DFT results

| Crystal | Space group | Theory | Remark | Magnetic moment [μB per formula unit] |
|---|---|---|---|---|
| MnRh2TeO8 | P2/m | HSE06 | - | 3.00 |
| CaScGaH2 | I4mm | r²SCAN | - | 0.00 |
| Cu4As6N12O | I-43m | HSE06 | another spin order may be lower | 4.00 |
| AgCdGaTe3 | C222 | r2SCAN+rVV10 | - | 0.00 |
| Sr3AuH5 | Cmcm | r²SCAN | - | 0.00 |
| CrMo3Fe2 | Amm2 | r²SCAN | doubtful; another spin order may be lower | 3.98 |
| Fe2Be | I4/mcm | r²SCAN | - | 4.90 |
| thenardite-type silver sulfate | - | GGA-PBE | - | 0.00 |